crystal, symmetry, functional, result
orthorhombic NbCu4S4Cl, "Ima2, orthorhombic", r2SCAN+rVV10, total magnetic moment 0.00 μB per formula unit
monoclinic CaLiB9, "C2/m, monoclinic", r²SCAN, net moment per formula unit 0.00 μB
orthorhombic NbLu2LiO6, "Pmn2_1, orthorhombic", r²SCAN, total magnetic moment 0.00 μB per formula unit
orthorhombic AlLiCs2As2, "Cmce, orthorhombic", r2SCAN+rVV10, magnetic moment 0.00 μB/formula unit
CsCu2I3, Cmcm, PBE, magnetic moment 0.00 μB per formula unit
monoclinic TlPd7Ge2, "C2/m, monoclinic", r²SCAN, net magnetic moment 0.00 μB/formula unit
monoclinic Mn3Se4, "C2/m, monoclinic", r²SCAN, magnetic moment 13.00 μB per formula unit
wolframite TaInO4, -, r2SCAN+rVV10, net moment per formula unit 0.00 μB